Crystal	Symmetry	Method	Result
AgBiCl4 (silver bismuth chloride)	C2/m, #12	PBE+D3(BJ)	conventional cell volume (12 atoms) 331.7 Å³; volume per atom 27.64 Å³
InGaB2P4	Amm2	HISS	cell volume 264.1 Å³; number of atoms in the cell 16; volume per atom 16.51 Å³
GaAl2N2As	Cm, #8	r2SCAN meta-GGA	unit cell volume (Z = 2) 166.9 Å³
CaEuPdPtGe6	Amm2, #38	r2SCAN meta-GGA	unit-cell volume (20 atoms) 399.5 Å³; volume per atom 19.97 Å³